Computed values

CuMg2Pd6 (#136) / r²SCAN / absorption of a small sphere in water (400 to 700 nm): 19 μm²/μm³ / absorption of a small sphere in water (700 to 1350 nm): 4.9 μm²/μm³
LiLaBi (P63/mmc) / r2SCAN+rVV10 / absorption of a small sphere in water (400 to 700 nm): 12 μm²/μm³ / absorption of a small sphere in water (700 to 1350 nm): 9.0 μm²/μm³